Computed values

Calculations on BrClNbS2 (No. 2) with r²SCAN+rVV10 yield a mdh* of 4.7 m_0, a NV (300 K) of 2.6e+20 per cm³ and an energy offset between the first and second valence bands of 0.80 eV.

With r²SCAN+rVV10, we obtain for C2H8AgClN2O4 (P21/c) a mdh* of 3.6 m_0, a NV (300 K) of 1.7e+20 per cm³ and an energy offset between the first and second valence bands of 0.12 eV.